Calculations on tetragonal Ni7Ge2Si [I4/mmm] with r2SCAN meta-GGA yield a unit-cell volume of 240.8 Å³, a number of formula units Z of 2 and a volume per atom of 12.04 Å³.